First-principles data

| Compound | Space group | Theory | Result |
|---|---|---|---|
| PdCeSi | P6₃/mmc, No. 194 | DFT-PBEsol | volume of the conventional unit cell (Z = 2) 118.9 Å³ |
| HfYLa₂As₄ | P2/m, No. 10 | r2SCAN+rVV10 | unit cell volume (Z = 1) 201.1 Å³ |
| Fe₁₂Dy₂As₇ | P-6, No. 174 | DFT-r2SCAN | unit cell volume (Z = 1) 311.4 Å³ |
| ordered Ga₀.₅Al₁.₅O₃ | Cm, No. 8 | DFT-PBE | unit cell volume 194.6 Å³; number of atoms in the cell 20; volume per atom 9.729 Å³ |
| AlCo₃Cu₄O₈ | R-3m, No. 166 | r2SCAN+U | volume of the conventional unit cell (hexagonal axes) 473.8 Å³; number of formula units Z 3 |
| lanthanum lutetium oxide | P3m1, No. 156 | SevenNet-0+D3(BJ) (machine-learned potential) | conventional cell volume 72.05 Å³; number of atoms in the cell 5 |
| MoZrPdSe₆ | P3m1, No. 156 | r2SCAN+rVV10 | volume of the unit cell (Z = 1) 201.2 Å³; volume per atom 22.36 Å³ |
| WTeS | Cmc21 | r2SCAN+rVV10 | volume of the unit cell (Z = 4) 261.7 Å³ |